Computed values

C32H34N2O2S2 (No. 2) | HSE06+D3(BJ) (remark: doubtful: the cell isn't fully relaxed) | cell volume (Z = 1): 657.7 Å³
Ti8Nb2Rh intermetallic (No. 12) | DFT (r2SCAN) | cell volume (Z = 2): 370.9 Å³
Al3N2As (No. 156) | hybrid DFT (HSE06) | cell volume: 82.25 Å³ | number of atoms in the cell: 6
CdHfO2Se (No. 123) | DFT (PBEsol) | cell volume (5 atoms): 88.13 Å³ | volume per atom: 17.63 Å³
thallium indium bromide TlInBr3 (No. 146) | DFT (r2SCAN) | cell volume (hexagonal axes, Z = 6): 1099 Å³
strontium gold arsenide SrAuAs (No. 63) | PET-OMat-S (machine-learned potential) | cell volume (Z = 4): 323.3 Å³
BaPr3Cu4 intermetallic (No. 187) | r2SCAN+rVV10 | cell volume (8 atoms): 220.1 Å³
strontium copper germanide Sr3Cu2Ge3 (No. 63) | DFT (PBEsol) | cell volume (32 atoms): 761.8 Å³ | volume per atom: 23.81 Å³
B2CTe (No. 122) | DFT (PBEsol) | cell volume (16 atoms): 181.2 Å³
PdNi3SiGe3 (Pm) | DFT (PBEsol) | cell volume (8 atoms): 108.0 Å³ | volume per atom: 13.51 Å³
Rb(H2SeO3)(HSeO3) (No. 19) | hybrid DFT (HSE06) | cell volume (Z = 4): 706.1 Å³
ordered PbHg3Se0.5S0.5Te3 (No. 160) | PET-OMat-S (machine-learned potential) | cell volume (hexagonal axes, 48 atoms): 1783 Å³
BiCdO2Br (No. 107) | optB86b-vdW | cell volume: 190.5 Å³ | number of formula units Z: 2 | volume per atom: 19.05 Å³
V2Fe3Ni3 intermetallic (No. 47) | DFT (PBEsol) (remark: doubtful) | cell volume: 86.79 Å³ | number of atoms in the cell: 8
cobalt platinum nickel silicide CoPt2NiSi4 (No. 6) | DFT (PBE) | cell volume (8 atoms): 108.8 Å³
Ni4TiGeO8 (No. 216) | r2SCAN+U | cell volume (56 atoms): 571.2 Å³
gold copper antimonide AuCuSb (No. 216) | DFT (PBEsol) | cell volume: 240.2 Å³ | number of formula units Z: 4
C7H7N13O7 (No. 2) | r2SCAN+rVV10 | cell volume: 644.0 Å³ | number of formula units Z: 2
zinc-blende BP (F-43m) | AM05 | cell volume (Z = 4): 94.13 Å³
Y5Si3C (P63/mcm) | DFT (r2SCAN) | cell volume: 400.3 Å³ | number of formula units Z: 2
fcc Al | EAM (force field) | cell volume (4 atoms): 66.44 Å³ | volume per atom: 16.61 Å³
alpha-Cr | DFT (PBEsol) | cell volume: 22.28 Å³ | number of atoms in the cell: 2
MgAg intermetallic (No. 166) | DFT (PBEsol) | cell volume (hexagonal axes): 105.9 Å³ | number of formula units Z: 3 | volume per atom: 17.66 Å³
indium niobium oxide InNbO4 (No. 12) | DFT (r2SCAN) | cell volume (24 atoms): 342.7 Å³
Bi2ClF5 (Cm) | optB86b-vdW | cell volume: 267.4 Å³ | number of atoms in the cell: 16
W2P3 (C2/m) | DFT (PBEsol) | cell volume: 302.5 Å³ | number of atoms in the cell: 20
In2GaPAs2 (Imm2) | PET-OMAD-S (machine-learned potential) | cell volume (12 atoms): 303.7 Å³ | volume per atom: 25.31 Å³
silver bismuth telluride Ag3BiTe3 (No. 148) | r2SCAN+rVV10 | cell volume (hexagonal axes): 1170 Å³ | number of formula units Z: 6
AgTlO2 (R-3m) | DFT (r2SCAN) | cell volume (hexagonal axes): 195.3 Å³ | number of atoms in the cell: 12
BaAu2SiO3Se (No. 1) | DFT (r2SCAN) | cell volume: 158.5 Å³ | number of formula units Z: 1
palladium telluride Pd5Te4 (No. 164) | r2SCAN+rVV10 | cell volume: 188.0 Å³ | number of atoms in the cell: 9
Ti2TaAl3 intermetallic (No. 10) | optB88-vdW | cell volume (6 atoms): 98.16 Å³